r²SCAN run on Ti6TaRh5 (Immm) finished: unit cell volume (Z = 2) = 360.2 Å³
GGA-PBEsol run on NaSmTe₂ (R3̄m) finished: volume of the unit cell (hexagonal axes) = 383.6 Å³, number of formula units Z = 3
GGA-PBE run on ScInN₂ (P3m1) finished: volume of the conventional unit cell (4 atoms) = 61.18 Å³
rev-vdW-DF2 run on TeI₂ (P4₂/mnm) finished: unit-cell volume (6 atoms) = 283.5 Å³